First-principles data

formula & symmetry & method & interband ε2 averaged over 800–2500 nm \\
\hline
Sr2Pd6Sb & C2/m & r2SCAN & 31 \\
Ti2AuN MAX phase & - & r2SCAN & 48 \\
Au10Zn2Bi & Fmmm & r2SCAN & 51 \\
Hf3In & I4/mmm & r2SCAN & 38 \\
YRu2IrC & P4/mmm & r2SCAN & 19 \\
Hf3Ni2Ru & P4/mmm & r2SCAN & 33 \\
Cu2SnSiAs4 & I-4 & r2SCAN & 19 \\
Cu3Ag3Zn2 & Pm & r2SCAN & 24 \\
Sr2Pd3InAs4 & P-4m2 & r2SCAN & 24 \\
V6Mo5As & Immm & r2SCAN & 64 \\
NdCuIn & P-62m & r2SCAN & 33 \\
La6SiSe3S2 & C2/m & r2SCAN+rVV10 & 9.2 \\
Nb5WMn4 & P4/mmm & r2SCAN & 33 \\
Sr2Ni3P3 & Immm & r2SCAN & 22 \\
Zr2PtAl2 & P4/mbm & r2SCAN & 24 \\
SrRh6Ge4 & P-6m2 & r2SCAN & 36 \\
YZn2In2 & I4/mmm & r2SCAN & 30 \\
Fe5Pt4 & I4/mmm & r2SCAN & 37 \\
LaNiIr & C2/m & r2SCAN & 41 \\
SrZnGe3 & I4mm & r2SCAN & 21 \\
FeNiAu2 & P4mm & r2SCAN & 36 \\
CaBe2Ge2 & P4/nmm & r2SCAN & 14 \\
PtSiBi & C2/m & r2SCAN & 29 \\
Zr2IrIn & P4/mmm & r2SCAN & 33 \\